DFT results

When Ca3Ag2Sn4 in C2/m is calculated with r²SCAN, the bulk modulus is 50 GPa.
When TaGeAs in P3₂12 is calculated with GGA-PBEsol, the bulk modulus is 158 GPa.
When LaScNiS₃ in P2₁/m is calculated with GGA-PBEsol, the bulk modulus is 88 GPa.
When TmAgW₂O₈ in C2/m is calculated with r²SCAN, the bulk modulus is 124 GPa.
We ran r²SCAN on Ca₂PtCu₃Ga₄ in P4̄m2 and found that its bulk modulus is 86 GPa.
We ran r²SCAN on Nb₂PdSi₂ in C2/m and found that its bulk modulus is 199 GPa.
We ran r2SCAN+U on TiVO₄ in Cmmm and found that its bulk modulus is 250 GPa.
We ran r²SCAN on Ir₂PtZn₄ in Cmmm and found that its bulk modulus is 179 GPa.
We ran r²SCAN on VFe₆Al₅ in P2/m and found that its bulk modulus is 115 GPa.